r2SCAN with spin-orbit coupling run on BaPtSe3 (space group P63/mmc) finished: signed inversion gap at the r2SCAN level (positive if normal, negative if inverted) = 0.56 eV
r2SCAN with spin-orbit coupling run on I2 Lu2 Si1 (space group R-3m) finished: signed inversion gap at the r2SCAN level (positive if normal, negative if inverted) = 0.73 eV